{"formula": "monoclinic RbBiCl₄", "sg": "C2/c, #15", "xc": "r2SCAN+rVV10", "electron density of states mass [m_e]": 5.8, "effective density of conduction states at 300 K [per cm³]": 3.5e+20, "distance to the next conduction band [eV]": 0.06, "hole mass [m_e]": 2.6, "hole density of states mass [m_e]": 3.7, "effective density of valence states at 300 K [per cm³]": 1.8e+20}
{"formula": "monoclinic C₈H₁₆N₂NiS₂", "sg": "C2/c, #15", "xc": "r2SCAN+rVV10", "electron density of states mass [m_e]": 16, "effective density of conduction states at 300 K [per cm³]": 1.6e+21, "distance to the next conduction band [eV]": 0.00, "hole mass [m_e]": 17, "hole density of states mass [m_e]": 13, "effective density of valence states at 300 K [per cm³]": 1.2e+21}
{"formula": "monoclinic K₂PmPuTe₄", "sg": "P2/m, #10", "xc": "r2SCAN+rVV10", "electron density of states mass [m_e]": 10, "effective density of conduction states at 300 K [per cm³]": 8.3e+20, "distance to the next conduction band of its spin [eV]": 0.02, "hole mass [m_e]": 0.61, "hole density of states mass [m_e]": 0.76, "effective density of valence states at 300 K [per cm³]": 1.7e+19}
{"formula": "triclinic KAsIF₃", "sg": "P1̄, #2", "xc": "r2SCAN", "electron density of states mass [m_e]": 7.5, "effective density of conduction states at 300 K [per cm³]": 5.1e+20, "distance to the next conduction band [eV]": 0.07, "hole mass [m_e]": 4.6, "hole density of states mass [m_e]": 7.9, "effective density of valence states at 300 K [per cm³]": 5.5e+20}
{"formula": "orthorhombic BaLaCuS₃", "sg": "Cmcm, #63", "xc": "r2SCAN+rVV10", "electron density of states mass [m_e]": 0.70, "effective density of conduction states at 300 K [per cm³]": 1.5e+19, "distance to the next conduction band [eV]": 0.49, "hole mass [m_e]": 1.6, "hole density of states mass [m_e]": 1.8, "effective density of valence states at 300 K [per cm³]": 6.1e+19}
{"formula": "monoclinic C₄H₉Br₃FMnN", "sg": "P2₁, #4", "xc": "r2SCAN+rVV10", "electron density of states mass [m_e]": 11, "effective density of conduction states at 300 K [per cm³]": 9.2e+20, "distance to the next conduction band of its spin [eV]": 0.01, "hole mass [m_e]": 6.5, "hole density of states mass [m_e]": 7.1, "effective density of valence states at 300 K [per cm³]": 4.7e+20}
{"formula": "rhombohedral Bi₆AmO₁₂", "sg": "R3̄, #148", "xc": "r2SCAN", "electron density of states mass [m_e]": 2.0, "effective density of conduction states at 300 K [per cm³]": 6.9e+19, "distance to the next conduction band of its spin [eV]": 0.85, "distance to the conduction bottom of the other spin [eV]": 1.99, "hole mass [m_e]": 2.3, "hole density of states mass [m_e]": 4.3}
{"formula": "monoclinic Mn₂WO₅", "sg": "C2/c, #15", "xc": "r2SCAN+U", "electron density of states mass [m_e]": 1.8, "effective density of conduction states at 300 K [per cm³]": 6.1e+19, "distance to the next conduction band of its spin [eV]": 0.13, "hole mass [m_e]": 2.8, "hole density of states mass [m_e]": 2.5, "effective density of valence states at 300 K [per cm³]": 1e+20}
{"formula": "keatite (SiO2)", "sg": "P43212", "xc": "r2SCAN", "electron density of states mass [m_e]": 0.53, "effective density of conduction states at 300 K [per cm³]": 9.7e+18, "distance to the next conduction band [eV]": 1.91, "hole mass [m_e]": 6.9, "hole density of states mass [m_e]": 17, "effective density of valence states at 300 K [per cm³]": 1.8e+21}
{"formula": "hexagonal Ba₃NdRu₂O₉", "sg": "P6₃/m, #176", "xc": "r2SCAN", "electron density of states mass [m_e]": 2.3, "effective density of conduction states at 300 K [per cm³]": 8.7e+19, "distance to the next conduction band of its spin [eV]": 0.03, "hole mass [m_e]": 12, "hole density of states mass [m_e]": 12, "effective density of valence states at 300 K [per cm³]": 1e+21}
{"formula": "C2H14F4N2O2V", "sg": "P-1", "xc": "r2SCAN+U+rVV10", "electron density of states mass [m_e]": 12, "effective density of conduction states at 300 K [per cm³]": 1e+21, "distance to the next conduction band of its spin [eV]": 0.03, "distance to the conduction bottom of the other spin [eV]": 0.76, "hole density of states mass [m_e]": 28, "effective density of valence states at 300 K [per cm³]": 3.7e+21}
{"formula": "cubic GdInF₆", "sg": "Fm3̄m, #225", "xc": "r2SCAN", "electron density of states mass [m_e]": 0.83, "effective density of conduction states at 300 K [per cm³]": 1.9e+19, "distance to the next conduction band of its spin [eV]": 2.29, "distance to the conduction bottom of the other spin [eV]": 0.12, "hole mass [m_e]": 2.7, "hole density of states mass [m_e]": 11}
{"formula": "triclinic Ag₅F₇", "sg": "P1̄, #2", "xc": "r2SCAN", "electron density of states mass [m_e]": 4.5, "effective density of conduction states at 300 K [per cm³]": 2.4e+20, "distance to the next conduction band of its spin [eV]": 0.16, "hole mass [m_e]": 4.9, "hole density of states mass [m_e]": 11, "effective density of valence states at 300 K [per cm³]": 8.9e+20}
{"formula": "orthorhombic Ba₂ZrSeS₃", "sg": "Immm, #71", "xc": "r2SCAN+rVV10", "electron density of states mass [m_e]": 0.89, "effective density of conduction states at 300 K [per cm³]": 2.1e+19, "distance to the next conduction band [eV]": 0.89, "hole mass [m_e]": 0.97, "hole density of states mass [m_e]": 2.1, "effective density of valence states at 300 K [per cm³]": 7.4e+19}
{"formula": "Na6PbBr8", "sg": "Fm-3m", "xc": "r2SCAN+rVV10", "electron density of states mass [m_e]": 1.9, "effective density of conduction states at 300 K [per cm³]": 6.8e+19, "distance to the next conduction band [eV]": 0.38, "hole mass [m_e]": 2.2, "hole density of states mass [m_e]": 8.2, "effective density of valence states at 300 K [per cm³]": 5.9e+20}
{"formula": "monoclinic CeMg₄N₄", "sg": "C2/m, #12", "xc": "r2SCAN", "electron density of states mass [m_e]": 7.2, "effective density of conduction states at 300 K [per cm³]": 4.9e+20, "distance to the next conduction band [eV]": 0.05, "hole mass [m_e]": 2.9, "hole density of states mass [m_e]": 8.2, "effective density of valence states at 300 K [per cm³]": 5.9e+20}